Calculated properties

DFT (r2SCAN) gives Zr2Nb2C3O (R-3m) a magnetic moment of 0.00 μB per formula unit.

DFT (r2SCAN) predicts that MgMo3S4 (P-1) has a magnetic moment of 0.00 μB per formula unit.

DFT (r2SCAN) predicts that Ca3Al2Si3S12 (Ia-3d) has a magnetic moment of 0.00 μB per formula unit.

DFT (r2SCAN) predicts that γ-MgH2 (Pbcn) has a magnetic moment of 0.00 μB per formula unit.